DFT results

Hf6Si2P in P-62m, hexagonal
functional: DFT (r2SCAN)
electric field gradient Vzz at Si: 1.90 ×10²¹ V/m²
electric field gradient asymmetry η at the silicon nucleus: 0.00
electric field gradient Vzz at P: -2.72 ×10²¹ V/m²
electric field gradient asymmetry η at the phosphorus nucleus: 0.00

Cu3Se8 in R-3, rhombohedral
functional: DFT (r2SCAN)
electric field gradient Vzz at Cu: -1.00 ×10²¹ V/m²
electric field gradient asymmetry η at the copper nucleus: 0.55
abs(CQ) for Cu: 5.33 MHz
highest ν_NQR(Cu): 2.79 MHz